Simulation summary

ZrPtGe (zirconium platinum germanide) (F-43m, No. 216) by PBEsol → volume of the conventional unit cell (12 atoms) 230.7 Å³, volume per atom 19.23 Å³
CaClMgSb (R-3m, No. 166) by r2SCAN+D3(BJ) → unit cell volume (hexagonal axes) 641.2 Å³, number of atoms in the cell 24